Computed values

When GaAl2P2Sb (space group No. 44) is calculated with PBEsol on HSE06 bands with spin–orbit coupling, the spherically averaged electron mobility μn (300 K) is 1211 cm2/V·s and the p-type carrier mobility at room temperature (orientational average) is 671.3 cm2/V·s.
When TiRhAs (space group No. 216) (uniaxial strain ε = +2% along [111]) is calculated with PBEsol on HSE06 bands with spin–orbit coupling, the spherically averaged electron mobility μn (300 K) is 103.6 cm2/V·s, the electron mobility along the stress direction at room temperature is 106.6 cm2/V·s and the average electron mobility perpendicular to the stress at room temperature is 102.1 cm2/V·s.
We ran PBEsol on HSE06 bands with spin–orbit coupling on Ca2SSe (space group No. 123) and found that its spherically averaged electron mobility μn (300 K) is 66.43 cm2/V·s, its electron mobility (⊥ c, 300 K) is 68.06 cm2/V·s, its 300 K electron mobility along the crystallographic c-axis is 63.17 cm2/V·s, its p-type carrier mobility at room temperature (orientational average) is 36.20 cm2/V·s, its mobility of holes parallel to the basal plane at room temperature is 39.33 cm2/V·s and its c-axis hole mobility at room temperature is 29.94 cm2/V·s.
We ran PBEsol on HSE06 bands with spin–orbit coupling on CdGaAsS (space group No. 160) (under biaxial strain of -1% in the (0001) plane) (remark: doubtful) and found that its spherically averaged electron mobility μn (300 K) is 2195 cm2/V·s, its μn (∥ strain plane, avg., 300 K) is 2316 cm2/V·s, its cross-plane electron mobility (normal to the strained plane, 300 K) is 1953 cm2/V·s, its p-type carrier mobility at room temperature (orientational average) is 298.4 cm2/V·s, its mean in-plane hole mobility at room temperature (plane of strain) is 416.8 cm2/V·s and its hole mobility μ⊥ at room temperature (perpendicular to the strain plane) is 61.49 cm2/V·s.